DFT results

Within DFT (r2SCAN), Fr4NaHg3F12 (Im-3m) is found to have a unit cell volume of 772.4 Å³ and a number of atoms in the cell of 40. CuPtCo2O4 (P2/m) was studied in DFT-PBEsol, where its unit cell volume (8 atoms) equals 78.92 Å³. Within DFT (r2SCAN), AuTh2ON (I-4m2) is found to have a unit cell volume of 201.9 Å³ and a number of formula units Z of 2. CuNiVO4 (Cmcm) was studied in PBE+U, where its unit cell volume (28 atoms) equals 313.6 Å³. Within GFN1-xTB (tight binding), TaIr7 (Fm-3m) is found to have a unit cell volume of 471.2 Å³, a number of atoms in the cell of 32 and a volume per atom of 14.73 Å³. α-Sn (Fd-3m) was studied in AM05, where its unit cell volume (8 atoms) equals 282.6 Å³ and its volume per atom equals 35.33 Å³. Within DFT (r2SCAN), Pd5Au2In (I4/mmm) is found to have a unit cell volume of 256.6 Å³ and a number of formula units Z of 2. Within hybrid DFT (HSE06), GeO2 (Fm-3m) is found to have a unit cell volume of 105.5 Å³, a number of formula units Z of 4 and a volume per atom of 8.792 Å³. Ag2Sn2Te3 (P21/c) was studied in r2SCAN+rVV10, where its unit cell volume equals 405.3 Å³ and its number of atoms in the cell equals 14. ordered V2CoNiSi1.5Ge0.5 (Fmm2) was studied in DFT-PBE, where its unit cell volume (48 atoms) equals 655.7 Å³. Within HSEsol, Li2CdGeSe4 (Pmn21) is found to have a unit cell volume of 384.3 Å³, a number of atoms in the cell of 16 and a volume per atom of 24.02 Å³. face-centered cubic Rh was studied in MACE-MPA-0 (machine-learned potential), where its unit cell volume equals 56.60 Å³ and its number of atoms in the cell equals 4. Within DFT-PBE, Zr6Fe16GeSi6 (Fm-3m) is found to have a unit cell volume of 1511 Å³ and a number of atoms in the cell of 116. BaMn4FeGeAs2 (P4/mmm) was studied in DFT (r2SCAN), where its unit cell volume equals 169.3 Å³ and its number of atoms in the cell equals 9. Ta6W3Mo (P21/m) was studied in DFT (r2SCAN), where its unit cell volume equals 340.0 Å³ and its number of formula units Z equals 2. CrAgGe2 (Pmm2) was studied in DFT (r2SCAN), where its unit cell volume (Z = 20) equals 1540 Å³ and its volume per atom equals 19.25 Å³. Fe2CoPt (Pmmm) was studied in PET-OMat-S (machine-learned potential) (remark: doubtful: it relaxed to a cell whose proportions differ from the given one's by over 8%), where its unit cell volume equals 50.99 Å³ and its number of formula units Z equals 1. Within DFT (r2SCAN), BaV4O6 (P4/mmm) is found to have a unit cell volume of 120.3 Å³ and a number of atoms in the cell of 11. Within hybrid DFT (HSE06), AlMoO4 (C2/m) is found to have a unit cell volume of 233.8 Å³ and a number of atoms in the cell of 24. LiVS2 (P63mc) was studied in r2SCAN+rVV10, where its unit cell volume equals 124.7 Å³ and its number of formula units Z equals 2. NbMo2Ir (Ama2) was studied in DFT (r2SCAN), where its unit cell volume equals 254.1 Å³ and its number of formula units Z equals 4. La2O3 (Pnma) was studied in SevenNet-0+D3(BJ) (machine-learned potential), where its unit cell volume equals 310.7 Å³, its number of formula units Z equals 4 and its volume per atom equals 15.54 Å³. K2As2P (C2/m) was studied in DFT-PBE, where its unit cell volume (Z = 4) equals 643.0 Å³. LaNi2Zn3 (P6/mmm) was studied in DFT (r2SCAN), where its unit cell volume equals 289.4 Å³ and its number of formula units Z equals 3.